Simulation summary

- LiPbV2F9 (C2/c): r2SCAN net magnetic moment 0.00 μB per formula unit
- TiNbO4 (I-4m2): RPBE magnetic moment 0.62 μB/formula unit
- Cu2Sb-type MnAlGe (P4/nmm): PBEsol net moment per formula unit 1.75 μB
- C10H20CuN2O6 (P21/c): r2SCAN+rVV10 net moment per formula unit 1.00 μB
- CrGaAl (P42/mmc): r2SCAN total spin moment 0.00 μB per formula unit
- SrMgAg2 (P63/mmc): r2SCAN total spin moment per formula unit 0.00 μB
- Mn3Cr3O8 (R-3m): HSE06 (remark: not the ground state) magnetic moment 23.00 μB/formula unit
- GeTa2O6 (C2/c): r2SCANh total magnetic moment 0.00 μB per formula unit
- Ta3Fe2Si3 (Cmcm): r2SCAN (remark: the magnetic order is undecided) total spin moment per formula unit 0.00 μB
- NiSc2O4 (I4/mmm): PBEsol (remark: another spin order may be lower) total magnetic moment per formula unit 0.58 μB
- TaIrB2 (Pnma): PBE total magnetic moment per formula unit 0.00 μB
- Sc2CuGa3 (Pmm2): r2SCAN+rVV10 net moment per formula unit 0.00 μB
- FeAuBr4 (P-42c): r2SCAN+U+rVV10 total spin moment per formula unit 0.00 μB
- MnCoGa2 (R-3m): r2SCAN total magnetic moment per formula unit 0.00 Bohr magnetons
- TbAuIn (P-62m): PBE (remark: 4f moments left out) net magnetic moment 0.00 μB per formula unit
- Cs2Ba2SrO4 (C2/m): r2SCAN+rVV10 magnetic moment 0.00 μB/formula unit
- Ba2Cu2HfSe5 (C2/m): r2SCANh net moment per formula unit 0.00 μB
- Sm2Mg2NiCuBi4 (P3m1): HSE06+D3 (remark: 4f moments left out) magnetic moment 0.00 μB/formula unit
- Mg2MnPt3 (Cmmm): r2SCAN net magnetic moment 0.00 μB per formula unit
- rhombohedral CaUO4: r2SCAN+rVV10 net magnetic moment 0.00 μB/formula unit
- La23RuO24(O2)12 (Pm): r2SCAN (remark: the magnetic order is undecided) magnetic moment 5.00 μB per formula unit
- Fe-langasite Ba3Fe3TaSi2O14: r2SCAN+U (remark: the magnetic order is undecided) magnetic moment 5.00 μB/formula unit
- La2Fe8Ni9 (R-3m): r2SCAN total magnetic moment per formula unit 27.42 Bohr magnetons
- RhZn2Ga (Cmme): r2SCAN+rVV10 magnetic moment 0.00 μB/formula unit
- Cs2AgInP2 (Ibam): r2SCAN+rVV10 net moment 0.00 μB/formula unit
- La6CoBi2 (Amm2): r2SCAN+rVV10 magnetic moment per formula unit 1.30 μB
- KPt5Si3 (Cmcm): r2SCAN total spin moment 0.00 μB/formula unit
- VFeCoSn (F-43m): PBEsol+SOC total magnetic moment 1.98 μB/formula unit
- Nb2MnFe2Al (Cmcm): optB88-vdW (remark: another spin order may be lower) total magnetic moment 3.90 μB per formula unit
- Y2TiSb4F30 (C2/m): r2SCAN net magnetic moment 0.00 μB per formula unit
- Co2Fe3 (R-3m): PBE total spin moment per formula unit 10.86 μB
- Sr2YNbO6 (Fm-3m): r2SCAN+rVV10 magnetic moment per formula unit 0.00 μB